We ran PBE on cubic AlP and found that its mean linear thermal expansivity at room temperature is 3.588 ppm/°C, its Grüneisen coefficient at a temperature of 300 K is 0.541, its heat capacity at room temperature under constant pressure is 41.54 J/(mol K) and its entropy S at T = 298.15 K is 42.28 J/(mol K). As measured, AlP (F-43m) has a linear thermal expansion coefficient of 4.5 10⁻⁶/K (zinc blende), a heat capacity of 42 J/(mol K) (298 K) and a standard entropy of 11.3 cal/(mol K) (298 K).